Bi2SbSe4 [C2/m, no. 12] | r2SCAN+rVV10 | G: 9.7 GPa | E: 27.0 GPa | Poisson's ratio σ: 0.39 | density: 6.75 g/cc | bulk modulus −V(∂P/∂V): 40.7 GPa | elastic anisotropy (universal index): 0.74